Computed values

Task: estimate the HSE06 with spin–orbit coupling result for ullmannite-type IrSbSe.
Answer: undoped Seebeck coefficient with scattering by density of states (900 K) 852 μV/K

Task: estimate the r2SCAN+rVV10 shifted to the HSE06 gap result for monoclinic C6H4Cl3CsN2O3 (No. 11).
Answer: refractive index at 589 nm (along b) 1.62, refractive index at 589 nm (at 23° from a) 1.90 and refractive index at 589 nm (at 36° from c) 1.91

Q: What does r2SCAN and r2SCAN+rVV10 give for SnGeS2 (Pmn21)?
A: The electronic permittivity is 12.0, the ionic permittivity is 12.2, the refractive index is 3.46, the birefringence is 0.229, the reflectance below the gap is 0.304 and the electronic polarisability is 17.0 Å³ per formula unit.

Q: What does r²SCAN give for tetragonal CuUSb2(101) (No. 129) (3.9 Å film) (remark: doubtful: the cell isn't fully relaxed)?
A: The work function is 4.43 eV.

Task: estimate the HSE06 result for CaAlSiO4(OH) (P212121).
Answer: calculated least direct gap 7.39 eV and calculated band gap with spin-orbit coupling 7.35 eV

Task: estimate the r²SCAN result for monoclinic Cs2KCoC6N6 (No. 14).
Answer: bulk over shear modulus 2.91, longitudinal sound speed 3.17 km/s, transverse sound speed 1.54 km/s, mean sound speed 1.73 km/s, Debye temperature 185 K and minimum lattice thermal conductivity 0.45 W/(m K)

Task: estimate the r²SCAN result for orthorhombic NiZr2N (No. 63).
Answer: mean Bader charge (Zr) 1.57 e, mean Bader charge (Ni) -1.20 e and mean Bader charge (N) -1.94 e

Q: What does r²SCAN give for Ti2CrN (P-3m1)?
A: The calculated band gap is 0.00 eV.

Q: What does r²SCAN give for orthorhombic Pt3La2 (No. 43)?
A: The mean Bader basin volume (La) is 20.5 Å³ and the mean Bader basin volume (Pt) is 23.7 Å³.

Task: estimate the r2SCAN with HSE06 band edges result for Eu_Zn in monoclinic ZnGeAsP (No. 9) (in the growth that favours it most) (remark: further charges may be stable).
Answer: formation energy with Fermi level at valence band top (charge +2) 2.66 eV, formation energy with Fermi level at valence band top (charge +1) 2.13 eV, formation energy with Fermi level at valence band top (charge 0) 2.48 eV, formation energy with Fermi level at valence band top (charge -1) 4.15 eV, formation energy with Fermi level at valence band top (charge -2) 5.76 eV and formation energy with Fermi level at valence band top (charge -3) 8.15 eV

When GeO2 (amorphous) is measured, the optical gap is 5.6 eV (absorption edge, fused glass). When GeO2 (rutile, P42/mnm) is measured, the band gap is 4.6 eV.
Q: What does HSE06 give for tetragonal germanium(IV) oxide (No. 141)?
A: The calculated least direct gap is 5.16 eV and the calculated band gap with spin-orbit coupling is 4.49 eV.

Q: What does r2SCAN with HSE06 band edges give for Zr_Y in monoclinic Al4Y2Sr6O15 (No. 5) (in the growth that favours it most) (remark: further charges may be stable)?
A: The formation energy with Fermi level in mid gap is -0.95 eV.

Task: estimate the r2SCAN+rVV10 with HSE06 band edges result for calcium monophosphide (10-10) on top of BST50(100) [perovskite (110)].
Answer: valence offset (film less substrate) 2.34 eV and conduction offset (film less substrate) 0.0644 eV

Q: What does GGA-PBEsol give for neutral V_Co (next to 6 Co, 7 Ga and 1 Sn) in rhombohedral SnGa3Co4 (No. 166) (32-atom cell, from the pure elements)?
A: The formation energy is 0.18 eV.

Task: estimate the M06-2X result for rhombohedral ZnCd2MgSe4 (No. 160) (on the lattice of MgCd2ZnS4).
Answer: calculated smallest direct gap 4.914 eV

Q: What does r²SCAN give for tetragonal RhNiCr2 (No. 123)?
A: The log moment slope with log volume is 1.43 and the hydrostatic bulk modulus is 169 GPa.

Q: What does HSE06 give for monoclinic praseodymium aluminium borate(001) (outermost layer O, subsurface O and B, from the bulk band edges) (remark: 4f levels left out)?
A: The surface electron affinity is 1.41 eV.

Task: estimate the r2SCAN+rVV10 result for CuAu-ordered copper aluminum selenide.
Answer: hole mass (in the ab plane) 0.50 m_e and hole mass (along c) 1.5 m_e

Q: What does DD-RSH-CAM give for H_i in brownmillerite In2Sr2O5 (No. 46)?
A: The transition level above valence band (+1/-1) is 3.29 eV and the transition level below conduction band (+1/-1) is 0.27 eV.

Task: estimate the r2SCAN+U result for monoclinic Ru2NiRbO8 (No. 12).
Answer: net magnetic moment 0.00 μB/atom

Task: estimate the r2SCAN with HSE06 band edges result for Ba2SrTeO6 (R-3) (remark: only lower bounds).
Answer: p type limit above valence band 1.04 eV and n type limit below conduction band 1.45 eV

Task: estimate the r2SCAN+rVV10 result for orthorhombic CdRb2Cl3F (No. 71).
Answer: field gradient Vzz (Rb) 0.76 ×10²¹ V/m², field gradient's asymmetry (Rb) 0.85, quadrupole coupling size (Rb) 2.47 MHz, highest NQR line (Rb) 1.37 MHz, field gradient Vzz (Cd) -4.54 ×10²¹ V/m² and field gradient's asymmetry (Cd) 0.53

Task: estimate the GGA-PBEsol result for tetragonal Ga3PAs2 (No. 139).
Answer: bulk modulus 87 GPa

Task: estimate the r2SCAN+U result for monoclinic UFr2F7 (No. 15).
Answer: sizes of spin moments (with spin-orbit coupling, U) 0.80 μB